Computed values

compound	symmetry	theory	maximum altermagnetic splitting ΔE_max [eV]	avg. altermagnetic splitting ΔE_avg [eV]	energy of the lowest non-altermagnetic order relative to the lowest altermagnetic order [meV per magnetic atom]
Na4Ni3AuF12	P2_1/c	r2SCAN meta-GGA	0.17	0.019	13.2